Calculated properties

Compound & Space group & Functional & Result \\
\hline
VO$_{5}$Se & C2/c, monoclinic & r²SCAN & mean Bader basin volume (V) 7.0 Å³; mean Bader basin volume (Se) 8.0 Å³; mean Bader basin volume (O) 14.4 Å³ \\
Cs$_{3}$VO$_{10}$S$_{2}$ & P2/c, monoclinic & r²SCAN & mean Bader basin volume (Cs) 36.4 Å³; mean Bader basin volume (V) 7.6 Å³; mean Bader basin volume (S) 3.7 Å³; mean Bader basin volume (O) 17.9 Å³ \\
GaInPt$_{5}$ & P4/mmm, tetragonal & r²SCAN & mean Bader basin volume (Pt) 18.4 Å³; mean Bader basin volume (In) 12.7 Å³; mean Bader basin volume (Ga) 10.0 Å³ \\
Pd$_{5}$GeSi & P4/mmm, tetragonal & r²SCAN & mean Bader basin volume (Pd) 16.2 Å³; mean Bader basin volume (Ge) 14.0 Å³; mean Bader basin volume (Si) 9.8 Å³ \\
Tm2Ni2In & Cmmm & r²SCAN & mean Bader basin volume (Tm) 16.0 Å³; mean Bader basin volume (Ni) 17.7 Å³; mean Bader basin volume (In) 29.3 Å³ \\
SrMg6Cu2 & P4/mmm & r²SCAN & mean Bader basin volume (Sr) 20.6 Å³; mean Bader basin volume (Mg) 17.5 Å³; mean Bader basin volume (Cu) 37.4 Å³ \\
Sr2OBr2 & Ibam & r2SCAN+rVV10 & mean Bader basin volume (Sr) 19.3 Å³; mean Bader basin volume (O) 17.2 Å³; mean Bader basin volume (Br) 39.3 Å³ \\
BaCuInSe3 & Cmcm, no. 63 & r2SCAN+rVV10 & mean Bader basin volume (Ba) 26.3 Å³; mean Bader basin volume (Cu) 14.1 Å³; mean Bader basin volume (In) 16.6 Å³; mean Bader basin volume (Se) 30.1 Å³ \\
K2FeBr4 & P-1 & r2SCAN+U+rVV10 & mean Bader basin volume (K) 22.0 Å³; mean Bader basin volume (Fe) 14.2 Å³; mean Bader basin volume (Br) 42.3 Å³ \\
Rh$_{6}$SrSb$_{4}$ & P$\bar{6}$m2, hexagonal & r²SCAN & mean Bader basin volume (Sr) 17.3 Å³; mean Bader basin volume (Rh) 18.2 Å³; mean Bader basin volume (Sb) 19.1 Å³ \\
Pd$_{2}$Ca$_{2}$Sb & C2/c, monoclinic & r²SCAN & mean Bader basin volume (Ca) 14.2 Å³; mean Bader basin volume (Pd) 26.0 Å³; mean Bader basin volume (Sb) 32.0 Å³ \\
MgAg2In2 & Pmmn & r²SCAN & mean Bader basin volume (Mg) 7.0 Å³; mean Bader basin volume (Ag) 25.1 Å³; mean Bader basin volume (In) 25.0 Å³ \\
Ag$_{6}$Te$_{2}$Se & C2/m, monoclinic & r²SCAN & mean Bader basin volume (Ag) 21.1 Å³; mean Bader basin volume (Te) 30.3 Å³; mean Bader basin volume (Se) 25.0 Å³ \\
gamma-Mg$_{2}$GeO$_{4}$ & - & r²SCAN & mean Bader basin volume (Mg) 4.4 Å³; mean Bader basin volume (Ge) 7.7 Å³; mean Bader basin volume (O) 13.4 Å³ \\
Mo$_{2}$W$_{5}$Ta$_{5}$ & C2/m, monoclinic & r²SCAN & mean Bader basin volume (Ta) 15.2 Å³; mean Bader basin volume (W) 18.1 Å³; mean Bader basin volume (Mo) 16.3 Å³ \\
Cs2PoOF4 & Cmcm & r²SCAN & mean Bader basin volume (Cs) 35.6 Å³; mean Bader basin volume (Po) 20.7 Å³; mean Bader basin volume (O) 19.6 Å³; mean Bader basin volume (F) 17.5 Å³ \\
FrIBr$_{2}$ & R$\bar{3}$m, rhombohedral & r2SCAN+rVV10 & mean Bader basin volume (Fr) 42.2 Å³; mean Bader basin volume (I) 41.6 Å³; mean Bader basin volume (Br) 37.2 Å³ \\
AmKGeS$_{4}$ & P2$_{1}$, monoclinic & r2SCAN+rVV10 & mean Bader basin volume (K) 21.6 Å³; mean Bader basin volume (Am) 20.1 Å³; mean Bader basin volume (Ge) 12.1 Å³; mean Bader basin volume (S) 31.2 Å³ \\
HfSeS & P2$_{1}$/m, monoclinic & r2SCAN+rVV10 & mean Bader basin volume (Hf) 12.5 Å³; mean Bader basin volume (Se) 31.0 Å³; mean Bader basin volume (S) 28.4 Å³ \\
WTaB$_{3}$ & Cmcm, orthorhombic & r²SCAN & mean Bader basin volume (Ta) 11.0 Å³; mean Bader basin volume (W) 13.0 Å³; mean Bader basin volume (B) 8.0 Å³ \\
HfRb$_{2}$I$_{5}$Br & I4mm, tetragonal & r2SCAN+rVV10 & mean Bader basin volume (Rb) 31.6 Å³; mean Bader basin volume (Hf) 13.6 Å³; mean Bader basin volume (I) 49.4 Å³; mean Bader basin volume (Br) 41.2 Å³ \\
ZnRhSc$_{2}$ & Pmma, orthorhombic & r²SCAN & mean Bader basin volume (Sc) 11.1 Å³; mean Bader basin volume (Rh) 25.1 Å³; mean Bader basin volume (Zn) 22.5 Å³ \\
PtRhSrSi$_{2}$ & I$\bar{4}$m2, tetragonal & r²SCAN & mean Bader basin volume (Sr) 16.7 Å³; mean Bader basin volume (Rh) 19.3 Å³; mean Bader basin volume (Pt) 22.9 Å³; mean Bader basin volume (Si) 15.3 Å³ \\
Hf$_{3}$Sr$_{4}$O$_{10}$ & Cmce, orthorhombic & r²SCAN & mean Bader basin volume (Sr) 17.0 Å³; mean Bader basin volume (Hf) 9.7 Å³; mean Bader basin volume (O) 14.6 Å³ \\
Al$_{3}$Y$_{5}$Ca & P6$_{3}$/mcm, hexagonal & r²SCAN & mean Bader basin volume (Ca) 16.1 Å³; mean Bader basin volume (Y) 20.4 Å³; mean Bader basin volume (Al) 41.3 Å³ \\
Eu2Te4O11 & C2/c & r²SCAN & mean Bader basin volume (Eu) 14.5 Å³; mean Bader basin volume (Te) 17.9 Å³; mean Bader basin volume (O) 14.2 Å³ \\
Cm$_{3}$Si$_{2}$S$_{8}$I & C2/c, monoclinic & r²SCAN & mean Bader basin volume (Cm) 19.7 Å³; mean Bader basin volume (Si) 5.2 Å³; mean Bader basin volume (S) 26.9 Å³; mean Bader basin volume (I) 43.7 Å³ \\
AcAg5S4 & P-1 & r²SCAN & mean Bader basin volume (Ag) 22.6 Å³; mean Bader basin volume (Ac) 24.2 Å³; mean Bader basin volume (S) 26.2 Å³ \\
TaZr$_{2}$C$_{2}$ & C2/c, monoclinic & r²SCAN & mean Bader basin volume (Zr) 14.5 Å³; mean Bader basin volume (Ta) 17.3 Å³; mean Bader basin volume (C) 13.7 Å³ \\
SnGa$_{2}$Ta$_{5}$ & I4/mcm, tetragonal & r²SCAN & mean Bader basin volume (Ta) 17.1 Å³; mean Bader basin volume (Ga) 16.2 Å³; mean Bader basin volume (Sn) 21.6 Å³ \\
Cu$_{4}$Y$_{3}$Ge$_{2}$Si$_{2}$ & Immm, orthorhombic & r²SCAN & mean Bader basin volume (Y) 14.9 Å³; mean Bader basin volume (Cu) 14.6 Å³; mean Bader basin volume (Ge) 23.4 Å³; mean Bader basin volume (Si) 19.0 Å³ \\
AuZr6N4 & Cmcm, no. 63 & r²SCAN & mean Bader basin volume (Au) 28.1 Å³; mean Bader basin volume (Zr) 13.4 Å³; mean Bader basin volume (N) 13.0 Å³ \\